Ti2MnIr2CuGa2 (P-4m2) was studied in DFT-r2SCAN, where its cell volume (Z = 1) equals 112.7 Å³ and its volume per atom equals 14.09 Å³.
Sr2Ca2Mg2AsP3 (Cm, monoclinic) was studied in HISS, where its cell volume equals 503.8 Å³ and its number of atoms in the cell equals 20.
Pt3In4 (C2/m, monoclinic) was studied in DFT-r2SCAN, where its cell volume equals 291.1 Å³ and its number of atoms in the cell equals 14.
Ga2BAsSb2 (P3m1, trigonal) was studied in PET-MAD-S 1.6 (machine-learned potential), where its cell volume equals 138.6 Å³, its number of formula units Z equals 1 and its volume per atom equals 23.10 Å³.
Within DFT-r2SCAN, PbSnTe2 (R-3m, rhombohedral) is found to have a cell volume (hexagonal axes) of 403.6 Å³ and a number of atoms in the cell of 12.
Within DFT-r2SCAN, Sr2Pd (Fm-3m) is found to have a cell volume (Z = 4) of 414.4 Å³.
Within DFT-PBEsol, wurtzite aluminum nitride is found to have a cell volume (Z = 2) of 41.85 Å³.
Within DFT-PBEsol, SrSO2 (Aea2) is found to have a cell volume (16 atoms) of 255.8 Å³ and a volume per atom of 15.99 Å³.
Within PET-OMAD-S (machine-learned potential), Cu2O (R-3m) is found to have a cell volume (hexagonal axes, Z = 6) of 383.7 Å³.
Within DFT-r2SCAN, InScTi2Ag2 (I4mm, tetragonal) is found to have a cell volume (24 atoms) of 452.5 Å³.
Within DFT-r2SCAN, Ni4VW3O16 (P2) is found to have a cell volume (Z = 1) of 245.5 Å³.
InGaP2 (Cm, monoclinic) was studied in DFT (LDA), where its cell volume equals 355.4 Å³, its number of formula units Z equals 4 and its volume per atom equals 22.21 Å³.
Within DFT-PBEsol, CaZnAl (F-43m, cubic) is found to have a cell volume of 277.4 Å³, a number of atoms in the cell of 12 and a volume per atom of 23.12 Å³.
Within DFT-PBEsol, Mg2TeSe (Pmc21, orthorhombic) is found to have a cell volume of 236.6 Å³ and a number of formula units Z of 2.
Within revTPSS, Pd3Be16Zn5 (P-43m, cubic) is found to have a cell volume of 231.4 Å³ and a number of formula units Z of 1.
Within revPBE, CdSnAs2 (P-4m2) is found to have a cell volume of 122.6 Å³, a number of atoms in the cell of 4 and a volume per atom of 30.64 Å³.
CaBiS2Br (C2/m, monoclinic) was studied in DFT-PBEsol, where its cell volume equals 529.0 Å³, its number of atoms in the cell equals 20 and its volume per atom equals 26.45 Å³.
Within DFT-HSE06, beta-silver aluminum oxide is found to have a cell volume (16 atoms) of 205.5 Å³ and a volume per atom of 12.85 Å³.
Within DFT-r2SCAN, Sr2HfGeO6 (Fm-3m, cubic) is found to have a cell volume (Z = 4) of 493.1 Å³.
KPbCeBr6 (P-31c, trigonal) was studied in r²SCAN+U, where its cell volume (Z = 2) equals 716.4 Å³.
Within PET-OMat-S (machine-learned potential), V2Se3 (R-3) is found to have a cell volume (hexagonal axes) of 574.3 Å³ and a number of formula units Z of 6.
AuBiOTe (P4/nmm, tetragonal) was studied in DFT-r2SCAN, where its cell volume (8 atoms) equals 168.5 Å³.
BaSr2WN4 (Pbca) was studied in DFT-r2SCAN, where its cell volume equals 1234 Å³ and its number of formula units Z equals 8.
Within r²SCAN+rVV10, La6Ir2AuTe3 (C2/m) is found to have a cell volume (24 atoms) of 738.7 Å³ and a volume per atom of 30.78 Å³.